Calculated properties

[r2SCAN] HfZrC2 [P4/mmm, tetragonal]: elastic constant (C11) = 479 GPa, elastic constant (C12) = 125 GPa, elastic constant (C13) = 109 GPa, elastic constant (C33) = 498 GPa, elastic constant (C44) = 177 GPa, elastic constant (C66) = 193 GPa
[r2SCAN+rVV10] C9H13NOS2 [P21/m, monoclinic]: elastic constant (C11) = 27.9 GPa, elastic constant (C12) = 5.3 GPa, elastic constant (C13) = 6.7 GPa, elastic constant (C22) = 19.5 GPa, elastic constant (C23) = 8.1 GPa, elastic constant (C33) = 17.8 GPa
[r2SCAN+U] CuNi(SO4)2 [P21/c, monoclinic]: elastic constant (C46) = -0.4 GPa
[r2SCAN] SrNiC2 [Amm2, orthorhombic]: elastic constant (C11) = 152 GPa, elastic constant (C12) = 45.9 GPa, elastic constant (C13) = 52.7 GPa, elastic constant (C22) = 272 GPa, elastic constant (C23) = 78.4 GPa, elastic constant (C33) = 229 GPa
[r2SCAN] ZrTiMn11 [Cm, monoclinic]: elastic constant (C11) = 165 GPa, elastic constant (C12) = 19.1 GPa, elastic constant (C13) = 34.4 GPa, elastic constant (C22) = 181 GPa, elastic constant (C23) = 26.1 GPa, elastic constant (C33) = 149 GPa
[r2SCAN] MgZn2Ga2 [I4/mmm, tetragonal]: elastic constant (C11) = 112 GPa, elastic constant (C12) = 61.5 GPa, elastic constant (C13) = 26.1 GPa, elastic constant (C33) = 178 GPa, elastic constant (C44) = 37.8 GPa, elastic constant (C66) = 21.1 GPa
[r2SCAN] Zr3NiPd3As4 [Pm, monoclinic]: elastic constant (C44) = 64.1 GPa, elastic constant (C55) = 53.6 GPa, elastic constant (C66) = 69.9 GPa, elastic constant (C15) = -2.8 GPa, elastic constant (C25) = 3.3 GPa, elastic constant (C35) = -7.9 GPa
[r2SCAN] CaCu3Al2 [P6/mmm]: elastic constant (C11) = 141 GPa, elastic constant (C12) = 59.0 GPa, elastic constant (C13) = 62.0 GPa, elastic constant (C33) = 194 GPa, elastic constant (C44) = 65.5 GPa
[r2SCAN] HfZrAl [P63/mmc, hexagonal]: elastic constant (C11) = 200 GPa, elastic constant (C12) = 97.3 GPa, elastic constant (C13) = 54.9 GPa, elastic constant (C33) = 204 GPa, elastic constant (C44) = 68.2 GPa
[r2SCAN+U] MnTiV2O6 [P1, triclinic]: elastic constant (C44) = 53.2 GPa, elastic constant (C55) = 65.7 GPa, elastic constant (C66) = 85.6 GPa, elastic constant (C14) = -4.3 GPa, elastic constant (C15) = -1.2 GPa, elastic constant (C16) = 1.1 GPa
[r2SCAN] La3PtGa3 [C2/m, monoclinic]: elastic constant (C44) = 28.1 GPa, elastic constant (C55) = 15.3 GPa, elastic constant (C66) = 12.7 GPa, elastic constant (C15) = -3.5 GPa, elastic constant (C25) = 6.2 GPa, elastic constant (C35) = 3.4 GPa
[r2SCAN] Sr2Mg6Zn [C2/m, monoclinic]: elastic constant (C46) = 5.9 GPa
[r2SCAN] TiV2Mn [Immm, orthorhombic]: elastic constant (C44) = 109 GPa, elastic constant (C55) = 67.9 GPa, elastic constant (C66) = 8.5 GPa
[r2SCAN] TaIrPd2 [Amm2]: elastic constant (C11) = 454 GPa, elastic constant (C12) = 178 GPa, elastic constant (C13) = 181 GPa, elastic constant (C22) = 432 GPa, elastic constant (C23) = 178 GPa, elastic constant (C33) = 426 GPa
[r2SCAN+U] modified spinel cobalt(II) orthosilicate: elastic constant (C11) = 330 GPa, elastic constant (C12) = 130 GPa, elastic constant (C13) = 136 GPa, elastic constant (C22) = 338 GPa, elastic constant (C23) = 126 GPa, elastic constant (C33) = 273 GPa
[r2SCAN] CuBS2 [P21, monoclinic]: elastic constant (C46) = -7.0 GPa
[r2SCAN] Ag2Zn6Ga3 [P-1, triclinic]: elastic constant (C24) = 12.4 GPa, elastic constant (C25) = 14.8 GPa, elastic constant (C26) = 0.6 GPa, elastic constant (C34) = 5.8 GPa, elastic constant (C35) = 1.5 GPa, elastic constant (C36) = 6.8 GPa
[r2SCAN] Ni5Cu4 [I4/mmm]: elastic constant (C11) = 328 GPa, elastic constant (C12) = 84.7 GPa, elastic constant (C13) = 166 GPa, elastic constant (C33) = 253 GPa, elastic constant (C44) = 114 GPa, elastic constant (C66) = 39.9 GPa
[r2SCAN] Rh3In2Ga [Cmmm, orthorhombic]: elastic constant (C44) = 80.5 GPa, elastic constant (C55) = 83.7 GPa, elastic constant (C66) = 87.2 GPa
[r2SCAN] Ru2AlGe [P4/mmm, tetragonal]: elastic constant (C11) = 390 GPa, elastic constant (C12) = 170 GPa, elastic constant (C13) = 147 GPa, elastic constant (C33) = 412 GPa, elastic constant (C44) = 109 GPa, elastic constant (C66) = 134 GPa
[r2SCAN] Ni2PtB [Cmcm, orthorhombic]: elastic constant (C11) = 325 GPa, elastic constant (C12) = 228 GPa, elastic constant (C13) = 225 GPa, elastic constant (C22) = 320 GPa, elastic constant (C23) = 197 GPa, elastic constant (C33) = 281 GPa
[r2SCAN] Sr2Pd3Ag [R-3m, rhombohedral]: elastic constant (C11) = 127 GPa, elastic constant (C12) = 56.2 GPa, elastic constant (C13) = 55.8 GPa, elastic constant (C33) = 139 GPa, elastic constant (C44) = 26.9 GPa, elastic constant (C14) = 7.0 GPa
[r2SCAN+rVV10] C11H10N2O2S2 [P-1, triclinic]: elastic constant (C24) = 3.9 GPa, elastic constant (C25) = 0.1 GPa, elastic constant (C26) = 5.8 GPa, elastic constant (C34) = -2.6 GPa, elastic constant (C35) = -5.3 GPa, elastic constant (C36) = 2.7 GPa
[r2SCAN] YScCF2 [P3m1]: elastic constant (C11) = 238 GPa, elastic constant (C12) = 91.3 GPa, elastic constant (C13) = 91.7 GPa, elastic constant (C33) = 143 GPa, elastic constant (C44) = 97.4 GPa, elastic constant (C14) = -15.5 GPa